## Th2CAs [Fd-3m, no. 227]
r2SCAN+rVV10 results
cell volume V (Z = 16): 1468 Å³

## KC2N2I [C2/m, no. 12]
r2SCAN results
cell volume V (Z = 2): 299.8 Å³

## Be2Pd3Ac [P6/mmm, no. 191]
r2SCAN results
conventional cell volume (6 atoms): 97.32 Å³

## Cu2Al3 [I4/mmm]
MACE-MPA-0 (machine-learned potential) results
unit-cell volume: 141.4 Å³
number of atoms in the cell: 10

## WMoVTaO11 [R3m, no. 160]
LDA results
cell volume (hexagonal axes, Z = 3): 637.8 Å³

## BiZnK2Cs2Sb [R3m, no. 160]
TPSSh results
conventional cell volume (hexagonal axes): 1034 Å³
number of atoms in the cell: 21

## C2H8ClNOSn [P-1]
r2SCAN+rVV10 results
unit cell volume (Z = 2): 315.4 Å³

## M'-type yttrium tantalate
PBE results
unit cell volume: 150.9 Å³
number of atoms in the cell: 12
volume per atom: 12.58 Å³

## Mo2VN3 [P-6m2, no. 187]
PBEsol results
conventional cell volume: 111.9 Å³
number of formula units Z: 2
volume per atom: 9.325 Å³

## SnZnPb3Te5 [R3m, no. 160]
SG4 results
cell volume (hexagonal axes, 30 atoms): 907.3 Å³

## Cu5AgEu [Pnma, no. 62]
PBE+U results
unit cell volume (Z = 4): 453.6 Å³
volume per atom: 16.20 Å³

## 1T-niobium ditelluride
rev-vdW-DF2 results
unit cell volume (3 atoms): 79.51 Å³

## GeIBr [Pmn21]
LDA results
unit-cell volume: 185.8 Å³
number of atoms in the cell: 6
volume per atom: 30.96 Å³

## chalcopyrite silver indium selenide [I-42d, no. 122]
HSE06 results
unit cell volume: 451.8 Å³
number of formula units Z: 4

## LiMgCd2 [I4/mmm]
PBE results
cell volume V (Z = 4): 324.6 Å³
volume per atom: 20.29 Å³

## Rh2GeS5 [P-1, no. 2]
r2SCAN+rVV10 results
cell volume: 294.6 Å³
number of atoms in the cell: 16

## silicon diselenide [P-3m1, no. 164]
vdW-DF3-opt2 results
unit cell volume (3 atoms): 64.87 Å³

## AuInTe2 [I-42d]
HSE06 results
cell volume: 530.7 Å³
number of atoms in the cell: 16

## PbZnNi2 [Fm-3m, no. 225]
revPBE results
cell volume (16 atoms): 243.9 Å³
volume per atom: 15.25 Å³

## Co4MoNb3Si4 [Pm, no. 6]
r2SCAN results
unit cell volume (12 atoms): 155.6 Å³

## TiFeMnO5 [Cm, no. 8]
PET-OMat-S (machine-learned potential) results
conventional cell volume: 380.6 Å³
number of atoms in the cell: 32

## Cd4Mg2Se2S3Te [Cm, no. 8]
SevenNet-l3i5+D3(BJ) (machine-learned potential) results
cell volume: 646.2 Å³
number of formula units Z: 2
volume per atom: 26.93 Å³

## SiGe [P-6m2, no. 187]
WC results
volume of the conventional unit cell: 86.88 Å³
number of formula units Z: 2
volume per atom: 21.72 Å³

## AuHf5 [Cmmm, no. 65]
HSE06 results
cell volume (12 atoms): 257.5 Å³